First-principles data

crystal; symmetry; functional; CIELAB lightness L*; redness (a*); CIE 1976 b* coordinate; C*ab
In2AuHf3; P4/mmm; r²SCAN; 73; 2; 0.00; 2
AuYSi2; Cmcm; r²SCAN; 78; 0.00; 0.00; 0.00
Y5PdGa2; Pbam; r²SCAN; 77; 2; 7; 7
MgLaN3; P-1; r²SCAN; 48; 2; -12; 12